At the PET-OMat-S (machine-learned potential) level, LiAgFeTe₂ (space group C2/m) (remark: not the ground state) shows a cell volume (Z = 2) of 270.4 Å³.

At the r²SCAN level, CrB (space group Pnma) shows a volume of the unit cell (Z = 4) of 67.44 Å³.

According to r²SCAN, Nb₂Fe₆B (space group I4/mmm) has a unit cell volume of 216.9 Å³, a number of formula units Z of 2 and a volume per atom of 12.05 Å³.

At the PBE+U level, Ca₄GdAu₂ (space group P-1) shows a unit-cell volume of 441.3 Å³ and a number of atoms in the cell of 14.